Na2MnCO7P [P21/m, No. 11]
functional: r2SCAN+U
average spin moment ms per Mn site including the moments it induces: 4 μ_B